Computed values

[PET-OMat-S (machine-learned potential)] C2Si5 in R3m (remark: doubtful: it relaxed to a cell whose proportions differ from the given one's by over 8%): unit cell volume (hexagonal axes) = 586.3 Å³, number of formula units Z = 6
[r²SCAN+rVV10] Be11C4N2 in P-4m2: unit cell volume = 114.9 Å³, number of atoms in the cell = 17, volume per atom = 6.760 Å³